* tetragonal Nb3Co (P4/mmm): PBEsol+DMFT max. long-lived d moment (PM state) 0.658 Bohr magnetons, largest unscreened (instantaneous) d-shell local moment 1.746 Bohr magnetons, ratio of the quasiparticle effective mass to the band mass 1.698
* cubic Mg3GaN (Pm-3m): r²SCAN phonon mean-free-path at a normalised accumulated thermal conductivity of 0.5 at 300 K (Peierls–Boltzmann equation, r²SCAN) 12.4 nm, four-phonon scattering fraction for heat-carrying modes at 300 K from the Boltzmann transport equation with r2SCAN 13.4 %
* tetragonal Cs2Ir9Al7Sb2 (P4/nmm): r2SCAN+rVV10 E_f -0.8 eV atom⁻¹
* monoclinic ordered In0.2Al0.8As0.6Sb0.4 (C2), (100)-oriented surface, thickness t = 4.7 Å: GGA-PBEsol VBM depth below vacuum 4.8 eV
* BAs, Al interstitial migration, zinc-blende, 3+ charge state: CCSD(T) embedded in RPA+ (remark: The region's orbitals weren't clearly set apart from the rest in both structures, so the two regions may not be alike; The program warned of embedding_orbital_count_uncertain; this method missed its lab check) migration energy Em for 3D transport 2.10 eV
* amorphous Sn45Ga38In17 oxide: r2SCAN with HSE06's shift (remark: a learned potential made the glass) refractive index (633 nm) 2.024
* monoclinic K2Sn2S5 (C2/c): r2SCAN+rVV10 and r2SCAN conduction-band Fröhlich electron–phonon coupling constant 1.66, polaron binding energy for electrons 49 meV, hole polaron coupling constant (Froehlich alpha) 3.03, polaron binding energy for holes 91 meV, m* (hole polaron) 3.2 m0, average longitudinal optical (LO) phonon energy 29 meV
* monoclinic Ca4Nb2O9 (P21/c), F at the O position (F_O), Wyckoff 4e, x = 0.17, y = 0.17, z = 0.55: r2SCAN with HSE06 band edges (remark: further charges may be stable) free-to-bound emission linewidth at 300 K (hole capture in charge state 0) 0.70 eV
* VW4Mo (P-3m1): r²SCAN Mo NQCC (absolute value) 0.808 MHz, max. NQR freq. (Mo) 0.242 MHz
* tetragonal Sr4As2Te (I-42d): r2SCAN+rVV10 volume per atom 31 Å³ per atom
* rock-salt HfC (Fm-3m): PET-OMat (a learned potential that was trained on PBE), at its own relaxed structure and not DFT's volume per atom 13 Å³ per atom
* tetragonal K3IO5 (P4/nmm): HSE high-frequency dielectric constant ε∞ 2.54, refractive index n 1.59, optical anisotropy Δn 0.074, sub-bandgap reflectance 0.053, optical polarizability 12.8 Å³ per formula unit
* Ge27Sb37Te36 glass (at.%): r2SCAN+rVV10 (remark: a learned potential made the glass; this method failed its lab check; its conductivities tend to be low) thermal conductivity (Allen-Feldman, 100 K) 0.148 W/(m K), thermal conductivity (Allen-Feldman, 150 K) 0.154 W/(m K), thermal conductivity (Allen-Feldman, 200 K) 0.157 W/(m K), thermal conductivity (Allen-Feldman, 250 K) 0.158 W/(m K), thermal conductivity (Allen-Feldman, 400 K) 0.159 W/(m K), thermal conductivity (Allen-Feldman, 500 K) 0.159 W/(m K)
* cubic ordered Mg0.25Cd0.75Te (P-43m), Li at the Cd position (Li_Cd), defect formation energy minimized over growth conditions: r2SCAN+rVV10 with HSE06 band edges (remark: further charges may be stable) defect formation energy at the valence band maximum (q = +1) 1.38 eV, defect formation energy at the valence band maximum (q = 0) 1.09 eV, defect formation energy at the valence band maximum (q = -1) 1.24 eV
* monoclinic CsNH2SO3 (P21/c): r²SCAN K/G 1.88, vl 3.00 km s⁻¹, transverse acoustic velocity 1.68 km s⁻¹, average speed of sound 1.87 km s⁻¹, Debye temperature 226 K, κ_min 0.59 W/(m K)
* trigonal BaAl2ZrO6 (P-3m1), at the lattice parameters of PbAl2ZrO6: B1WC computed Eg (direct) 3.730 eV
* CdSnSe2 (P4/mmm): WC lowest ω_opt(Γ) (< 0 if imaginary) 45.96 cm⁻¹
* orthorhombic InSbTe3 (Cmc21): rVV10 (remark: without LO-TO splitting) maximum zone-center phonon frequency (no LO-TO splitting) 163 cm⁻¹
* AgInTiS3 (Cmcm), (011) surface, ending in S over S and In: r²SCAN shift of the outer S atoms toward the vacuum, relative to the slab midplane 0.06 Å
* Be2BO3H (R-3c), +3% biaxial strain in the (0001) plane: HSEsol computed band gap 7.3 eV
* orthorhombic Y6RuCu5 (Cmmm): r²SCAN CIE L* 73, CIE a* 1, CIELAB b* 4, chroma C* 4
* Si45N21C18H16 glass (2.093 g/cc): r2SCAN+rVV10 (remark: a learned potential made the glass) minimum thermal conductivity at 300 K (Cahill-Pohl model) 1.3 W/(m K), Cahill-Pohl minimum thermal conductivity at high temperature 1.6 W/(m K), longitudinal sound velocity 7.72 km s⁻¹, vT 4.80 km s⁻¹
* chalcopyrite AgGaS2 (I-42d), -1.2% uniaxial strain along [110]: MACE-MPA-0 (machine-learned potential) lowest ω_opt(Γ) (< 0 if imaginary) 41.52 cm⁻¹
* tetragonal KMgBi (P4/nmm), hole carriers: HSE06 + SOC maximum power factor per unit relaxation time (PF/τ) at 300 K 5.9 ×10¹⁰ W/(m K² s), maximum power factor per unit relaxation time (PF/τ) at 600 K 11 ×10¹⁰ W/(m K² s), maximum power factor per unit relaxation time (PF/τ) at 900 K 19 ×10¹⁰ W/(m K² s)